First-principles data

PET-OMat-S (machine-learned potential) gives rhombohedral InGaSb2 [R3m] a lowest optical phonon at the zone centre (negative if imaginary) of 26.80 cm⁻¹. r2SCAN+SOC predicts that trigonal Zr3TiSb4 [P3m1] has a density of states within about 0.4 eV of the Fermi level of 0.556 states/eV per atom. r²SCAN predicts that PdAgCuO4 [Imma] (-1% biaxial strain in the (001) plane) has a longest distance from Cu to its first shell of neighbours of 1.910 Å and a strain normal to the (001) plane of 1.289 %. r2SCAN+U predicts that tetragonal SrMnF4 [I41/a] (remark: without LO-TO splitting) has a highest zone-center phonon frequency of 420 cm⁻¹.